RhTlTe$_{2}$ (#166); r2SCAN+rVV10; total magnetic moment per formula unit 0.00 μB
NiKPS$_{4}$ (#136); r2SCAN+rVV10; net moment 0.00 μB/formula unit
V$_{2}$NaO$_{4}$ (#59); r2SCAN+U (remark: the magnetic order is undecided); total spin moment 3.00 μB per formula unit
Cr$_{5}$LaMg (#62); PBE (remark: another spin order may be lower); total magnetic moment 2.25 μB/formula unit